r²SCAN run on Pd4AlSb (Pnma) finished: net moment per formula unit = 0.00 μB
HSE06 run on Ba2 O6 Ru1 Ti1 (P4/mmm) (remark: doubtful; another spin order may be lower) finished: net moment = 2.0 μB/formula unit